Calculated properties

crystal, symmetry, functional, result
Y8CuZn2, C2/m, r2SCAN, principal EFG component Vzz at the Cu site -0.69 ×10²¹ V/m²; (Vxx − Vyy)/Vzz at the Cu site 0.58; magnitude of the Cu quadrupole coupling constant 3.66 MHz; Cu NQR frequency ν_NQR (highest line) 1.93 MHz; principal EFG component Vzz at the Zn site -4.22 ×10²¹ V/m²; (Vxx − Vyy)/Vzz at the Zn site 0.54
La-Y-Pd compound LaY2Pd9, "P4/mmm, #123", r2SCAN, principal EFG component Vzz at the La site -1.57 ×10²¹ V/m²; (Vxx − Vyy)/Vzz at the La site 0.00; magnitude of the La quadrupole coupling constant 7.83 MHz; La NQR frequency ν_NQR (highest line) 1.68 MHz; principal EFG component Vzz at the Y site 0.01 ×10²¹ V/m²
magnesium iron germanide (MgFe4Ge6), "I-42m, #121", r2SCAN, principal EFG component Vzz at the Mg site 1.63 ×10²¹ V/m²; (Vxx − Vyy)/Vzz at the Mg site 0.21; magnitude of the Mg quadrupole coupling constant 7.86 MHz; Mg NQR frequency ν_NQR (highest line) 2.34 MHz; principal EFG component Vzz at the Fe site 2.41 ×10²¹ V/m²; (Vxx − Vyy)/Vzz at the Fe site 0.01
Mn-Ni-Pt compound MnNi5Pt2, "Pbam, #55", r2SCAN, principal EFG component Vzz at the Mn site 2.17 ×10²¹ V/m²; (Vxx − Vyy)/Vzz at the Mn site 0.27; magnitude of the Mn quadrupole coupling constant 17.3 MHz; Mn NQR frequency ν_NQR (highest line) 5.11 MHz
gold antimonide (Au3Sb), "Pmmn, #59", r2SCAN, principal EFG component Vzz at the Sb site -8.53 ×10²¹ V/m²; (Vxx − Vyy)/Vzz at the Sb site 0.29; magnitude of the Sb quadrupole coupling constant 112 MHz; Sb NQR frequency ν_NQR (highest line) 33.0 MHz
Mg2HgF6, P-31m, r2SCAN, principal EFG component Vzz at the Mg site 0.54 ×10²¹ V/m²; (Vxx − Vyy)/Vzz at the Mg site 0.00; magnitude of the Mg quadrupole coupling constant 2.61 MHz; Mg NQR frequency ν_NQR (highest line) 0.783 MHz; principal EFG component Vzz at the F site 5.94 ×10²¹ V/m²; (Vxx − Vyy)/Vzz at the F site 0.89
Gd-Ag-Zn compound GdAg2Zn3, "P6/mmm, #191", r2SCAN, principal EFG component Vzz at the Gd site 7.71 ×10²¹ V/m²; (Vxx − Vyy)/Vzz at the Gd site 0.00; magnitude of the Gd quadrupole coupling constant 237 MHz; Gd NQR frequency ν_NQR (highest line) 118 MHz; principal EFG component Vzz at the Ag site -6.12 ×10²¹ V/m²; (Vxx − Vyy)/Vzz at the Ag site 0.00
zinc iron tin oxide (ZnFeSnO4), "P4122, #91", r²SCAN+U, principal EFG component Vzz at the Sn site -3.58 ×10²¹ V/m²; (Vxx − Vyy)/Vzz at the Sn site 0.65